Computed values

r2SCAN run on Y3PdO6 in R-3 finished: electric field gradient Vzz at Y = 5.58 ×10²¹ V/m², electric field gradient asymmetry η at the yttrium nucleus = 0.19
r2SCAN run on Ni1 O1 Zr3 in Cmcm, at T = 300 K finished: upper cut-off frequency enclosing 50% of the integrated spectral thermal conductivity κ(ω) for 100 nm grains = 84 1/cm, upper cut-off frequency enclosing 90% of the integrated spectral thermal conductivity κ(ω) for 100 nm grains = 158 1/cm
r2SCAN run on (111) CsCl-type SrS surface, terminated by half a plane of Sr over S finished: calculated surface gap = 2.21 eV
r2SCAN run on B4 Zr1 in P4/mbm finished: bulk modulus K = 207 GPa